First-principles data

Compound, Space group, Method, Permittivity at 633 nm (ε1), Permittivity at 633 nm (ε2)
Sr2IrPt3Ge4, P-4m2, r2SCAN, -7.5, 17
Bi1 C1 Zr2, P6₃/mmc, r2SCAN, -1.4, 16
Ca1 Cu1 Mg4, Pmma, r2SCAN, -21, 16
Pd2 Y1 Zn4, P4₂/mnm, r2SCAN, -8.6, 16
Ir1 Ru1 V1, Cmcm, r2SCAN, 8.0, 42
δ-ZrH2, Fm-3m, r2SCAN, -1.6, 19
Au6 Ca1 Y1, C2/m, r2SCAN, -12, 7.3
La2Rh5Sb2, P4/mmm, r2SCAN, -3.3, 18
Rh5ZnIn4, P4/mmm, r2SCAN, -0.10, 19
Au3 In2 Si1, Cmcm, r2SCAN, -20, 25
Zr2AlC, R-3m, r2SCAN, 4.0, 19
Ir2 Mg8 Sn1, Immm, r2SCAN, -3.3, 17